Computed values

DFT-r2SCAN gives YPt5Al2 (I4/mmm) a unit cell volume of 252.6 Å³ and a number of atoms in the cell of 16. AM05 predicts that gallium sesquisulfide (Imm2) has a unit cell volume (10 atoms) of 219.0 Å³. r2SCAN+rVV10 gives ScIrGe (Pnma) a volume of the conventional unit cell of 198.0 Å³ and a number of atoms in the cell of 12. DFT-HSE06 gives cobalt distannide (I4/mcm) a unit cell volume (Z = 4) of 212.4 Å³. CHGNet 0.3.0 (machine-learned potential) gives PbCr2O5 (P21/m) (remark: not the ground state) a volume of the unit cell (Z = 2) of 226.1 Å³ and a volume per atom of 14.13 Å³. r2SCAN+rVV10 gives PbBi2Po4 (R-3m) a unit-cell volume (hexagonal axes, 21 atoms) of 766.1 Å³. DFT-r2SCAN gives ordered HgS0.625Te0.375 (P3m1) a volume of the conventional unit cell of 470.5 Å³, a number of atoms in the cell of 16 and a volume per atom of 29.40 Å³. DFT-r2SCAN gives VFe2 (Immm) (remark: doubtful) a unit cell volume (Z = 2) of 73.69 Å³. MACE-MPA-0 (machine-learned potential) predicts that ScAsRu2O6 (C2/m) has a unit-cell volume of 226.7 Å³ and a number of formula units Z of 2. MACE-MPA-0 (machine-learned potential) gives Zr2MgN (Cmcm) a volume of the unit cell of 281.6 Å³ and a number of atoms in the cell of 16. r2SCAN+rVV10 gives LiHgSI (Pmma) a volume of the conventional unit cell of 451.4 Å³ and a number of formula units Z of 4. DFT-r2SCAN predicts that Ag2MnCl4 (I-4) has a unit cell volume (14 atoms) of 368.8 Å³ and a volume per atom of 26.34 Å³. SevenNet-l3i5 (machine-learned potential) gives Ba2ScO3F (P4/nmm) a unit cell volume (Z = 2) of 243.8 Å³. DFT-HSE06 predicts that sodium trifluoromanganate (P1) has a unit cell volume of 403.8 Å³ and a number of formula units Z of 6. DFT-r2SCAN gives CuBSeS (I212121) a cell volume V of 246.6 Å³ and a number of formula units Z of 4. DFT-r2SCAN predicts that MgRh2O6 (P42/mnm) has a unit-cell volume of 187.2 Å³ and a number of atoms in the cell of 18. DFT (LDA) gives SrCd2As2 (P-3m1) a cell volume V (5 atoms) of 121.1 Å³ and a volume per atom of 24.22 Å³. r2SCANh gives HfW2O8 (P213) a unit-cell volume of 766.9 Å³, a number of formula units Z of 4 and a volume per atom of 17.43 Å³. PET-OMAD-S+D3(BJ) (machine-learned potential) gives LiCaN (Pnma) a unit-cell volume (12 atoms) of 159.8 Å³. r2SCAN+rVV10 predicts that BaAuSbTe3 (P21/m) has a volume of the conventional unit cell of 394.8 Å³ and a number of formula units Z of 2. DFT-PBEsol predicts that TiMoSiC3 (P3m1) has a cell volume of 143.1 Å³, a number of atoms in the cell of 12 and a volume per atom of 11.93 Å³. MACE-MPA-0 (machine-learned potential) predicts that PbSi9 (I-4m2) has a unit cell volume (Z = 2) of 443.4 Å³ and a volume per atom of 22.17 Å³. OFR2 gives HfTe (P63/mmc) a unit cell volume of 90.73 Å³ and a number of formula units Z of 2. DFT-HSE06 predicts that ordered CdS0.2Se0.6Te0.2 (R3m) has a conventional cell volume (hexagonal axes, 30 atoms) of 883.6 Å³ and a volume per atom of 29.45 Å³.